Br (space group Cmce) / r2SCAN+rVV10 / volume of the conventional unit cell: 243.9 Å³ / number of atoms in the cell: 8
RbAg2TlSe2 (space group C2/m) / DFT-PBEsol / volume of the conventional unit cell: 1289 Å³ / number of formula units Z: 8
MnP-type NiSi (space group Pnma) / DFT-r2SCAN / cell volume: 95.17 Å³ / number of atoms in the cell: 8 / volume per atom: 11.90 Å³
α-B (space group R-3m) / PBE+D3 / volume of the unit cell (hexagonal axes): 258.0 Å³ / number of atoms in the cell: 36